- spinel LiV₂O₄, double counting: fixed, kelvin: 600: PBEsol+DMFT at 600 K with a fixed double counting, paramagnetic DMFT gap in the paramagnetic phase 0.0 eV, DMFT mass enhancement 3.4, linear specific-heat coefficient γ (DMFT, per f.u.) 131.7 mJ/(mol K²), largest screened local moment along one axis from paramagnetic DMFT 1.2 Bohr magnetons, largest equal-time local moment along one axis in DMFT 1.80 Bohr magnetons; vs expt.: LiV2O4 (spinel, Fd-3m): Sommerfeld coefficient = 420 mJ/(mol K²)
- Gd8O5N4H2 (space group R3m): a learned potential, harmonic, at constant volume, on a structure that the potential relaxed and DFT didn't harmonic heat capacity at 298 K by a learned potential 367 J/(mol K)
- TiPO₃F₃ (space group P-1): a learned potential, harmonic, at constant volume, on a structure that the potential relaxed and DFT didn't harmonic heat capacity at 298 K by a learned potential 136.8 J/(mol K)
- TiCuSn (space group P6₃mc), element: Sn: r2SCAN, harmonic, at constant volume harmonic phonon specific heat Cph at 298 K using the r2SCAN functional 70.8 J/(mol K)
- ordered Mg₀.₅Cd₀.₅Se (space group P3m1): DFT-PBEsol frequency of the lowest Γ-point optical mode (negative values denote imaginary frequencies) 40.50 1/cm, αV/3 (300 K) 3.511 ppm/K, α⊥c(300 K) 4.408 ppm/K, CTE ∥ c at 300 K 1.717 ppm/K, thermodynamic Grüneisen parameter γth at 300 K 0.364, Cp (300 K) 47.16 J/(mol K)
- ordered Sr₀.₅Ca₀.₅Tl₃ (space group P4/mmm): r2SCAN, quasi-harmonic to first order, at constant pressure, with the electrons' part, if any CP (r²SCAN, T = 300 K) 108.0 J/(mol K)
- NaPdH (space group P4/mmm): PET-OMAD, harmonic (on a structure that the potential relaxed and DFT didn't) upper edge divided by lower edge of the lowest-frequency gap in the phonon spectrum computed with a machine-learning force field (1 without a gap) 1.75, ZPE (MLIP) 75.2 meV/atom, vibrational entropy at 298 K from a machine-learning potential 81.9 J/(mol K), harmonic heat capacity at 298 K by a learned potential 57.9 J/(mol K)
- half-Heusler TiPtGe (space group F-43m): DFT-PBEsol frequency of the lowest Γ-point optical mode (negative values denote imaginary frequencies) 198.3 1/cm, αV/3 (300 K) 6.968 ppm/K, thermodynamic Grüneisen parameter γth at 300 K 1.586, Cp (300 K) 69.93 J/(mol K), S_298.15 91.05 J/(mol K)
- RbMnO2 (space group Cmcm): a learned potential, harmonic, on a structure that the potential relaxed and DFT didn't upper edge divided by lower edge of the lowest-frequency gap in the phonon spectrum computed with a machine-learning force field (1 without a gap) 1.23, ZPE (MLIP) 54.8 meV/atom, vibrational entropy at 298 K from a machine-learning potential 108.8 J/(mol K)
- CsRbPdC₂ (space group P3m1): DFT-PBEsol αV/3 (300 K) 20.28 ppm/K, thermodynamic Grüneisen parameter γth at 300 K 1.177, Cp (300 K) 107.95 J/(mol K), S_298.15 187.80 J/(mol K)
- BaMg₂As₂ (space group C2/m): DFT-PBEsol αV/3 (300 K) 12.63 ppm/K, thermodynamic Grüneisen parameter γth at 300 K 1.257, Cp (300 K) 119.20 J/(mol K), S_298.15 172.60 J/(mol K)
- alpha-NiS (space group P6₃/mmc): PET-OMAD-S (machine-learned potential) S_298.15 64.80 J/(mol K); vs expt.: NiS (millerite, R3m): standard entropy = 53 J/(mol K) (298.15 K)
- Tm₃Lu₃AuBi₂ (space group P-62m): PBEsol, harmonic, at constant volume constant-volume heat capacity at 298 K (PBEsol, harmonic approximation) 221.4 J/(mol K)
- VW₃ (space group Fm-3m): PET-OMAD-S (machine-learned potential) αV/3 (300 K) 5.272 ppm/K, thermodynamic Grüneisen parameter γth at 300 K 1.630, Cp (300 K) 94.08 J/(mol K), S_298.15 123.76 J/(mol K)
- Cu₂S (space group Pbcm): a learned potential, quasi-harmonic to first order, at constant pressure, on a structure that the potential relaxed and DFT didn't MLIP-predicted specific heat at constant pressure at 300 K 72.0 J/(mol K); vs expt.: Cu2S (α): heat capacity = 76.1 J/(mol K) (298 K)
- CaZnNF (space group R-3m), element: Zn: PBEsol, harmonic edge ratio ν_high/ν_low of the lowest-frequency vibrational band gap calculated with PBEsol (1 if no gap opens) 1, zero-point vibrational energy calculated with PBEsol 50.3 meV/atom, harmonic lattice entropy at 298 K from PBEsol phonons 93.2 J/(mol K), constant-volume heat capacity at 298 K (PBEsol, harmonic approximation) 85.2 J/(mol K), phonon band centre of the Zn sublattice (DFT-PBEsol) 168 1/cm, PBEsol rms displacement of Zn along one axis at 298 K 0.084 Å